Calculated properties

Sn3SeS3 in P21/m, electrons | HSE06+SOC | 900 K Seebeck coefficient when doped to 1e+18 carriers per cubic centimeter: 13 μV K⁻¹ | 900 K Seebeck coefficient when doped to 1e+19 carriers per cubic centimeter: -48 μV K⁻¹ | 900 K Seebeck coefficient when doped to 1e+20 carriers per cubic centimeter: -228 μV K⁻¹ | 900 K Seebeck coefficient when doped to 1e+21 carriers per cubic centimeter: -117 μV K⁻¹